1L-MoSi2N4 contacted by Bi(0001) | r²SCAN+rVV10 | unrelaxed work of adhesion 0.249 J/m² | interfacial spacing 3.549 angstrom | work function Φ of the contact 3.913 eV | vacuum level shift on adding the 2D layer -0.218 eV
InGaZnO4 (space group P2/m), Al on Zn's site next to a vacancy of Ga, an ordered alloy | DFT-r2SCAN (remark: the host may rearrange around Al_Zn–v_Ga(+1); Al_Zn–v_Ga can rearrange into a lower defect) | metastable ε(+/0) − E_v 0.32 eV
triclinic GaPO3S (space group No. 1), 300 K | DFT-r2SCAN | v_median of heat-carrying phonons 2.9 km/s
tetragonal cesium rhodium fluoride Cs3RhF7 (space group No. 127) | DFT-r2SCAN | electron DOS mass m_de 9.5 mₑ | electron effective density of states (Nc) at 300 K 7.4e+20 cm⁻³ | CB1–CB2 separation within the CBM spin channel 0.00 eV | energy distance to the bottom of the conduction band of opposite spin 2.42 eV | hole density-of-states effective mass 17 mₑ | VB effective density of states at 300 K 1.7e+21 cm⁻³
matlockite-type BaClF | vdW-DF3-opt2 | sound velocity, longitudinal 4.06 km/s | transverse sound velocity 2.14 km/s | Debye temperature 250 K
(C12H10O4N2)Cl2 (space group C2) | r²SCAN+rVV10 | calculated band gap 2.82 eV
monoclinic AgIn(SeO4)2 (space group No. 12), (112) face | DFT-r2SCAN | surface energy per unit area 0.38 J/m²
cubic magnesium cadmium sulfide MgCd3S4 (space group No. 215), (100) face, terminated by half a layer of Cd over 2 S | r²SCAN+rVV10 | surface energy per unit area 0.77 J/m²